According to r²SCAN+rVV10 shifted to the HSE06 gap, C18H20MnN4O6S2 (P-1) has a n(589 nm) at 47° from the a axis of 1.66, a refractive index (589 nm, 39° from c) of 1.79 and a RI at 589 nm (vibration direction 30° from b) of 2.27.